DFT results

1. cubic lithium arsenide Li₃As in Fm3̄m: revPBE+D3(BJ)+SOC hole mass (harmonic mean over directions) 0.328 m_e